DFT results

We ran r²SCAN+rVV10 with HSE06 band edges on cubic CdSe (110)/hexagonal MoTe$_2$ (0001) and found that its valence offset (film less substrate) is -0.786 eV and its conduction offset (film less substrate) is -0.604 eV. When Ag2 P1 Rb1 S2 Se2 (C2) is calculated with r²SCAN+rVV10, the mean electron mass is 0.27 electron masses.